Crystal, Symmetry, Case, Functional, Lattice thermal conductivity along the a axis [W/m·K], Lattice contribution to the b-axis thermal conductivity [W/m·K], LTC along the c-axis [W/m·K]
SrGa4O7, "Pmn21, no. 31", T = 300 K, r²SCAN, 1.1, 1.1, 1.3